Calculated properties

PBEsol+DMFT gives YTi2BiO6 [I4mm, tetragonal] a Sommerfeld coefficient of 52.72 mJ/(mol K²).
PBEsol+DMFT predicts that the (110) surface of TaMn2Si [Fm-3m] (6.2 Å film) has a Sommerfeld coefficient of 37.920 mJ/(mol K²).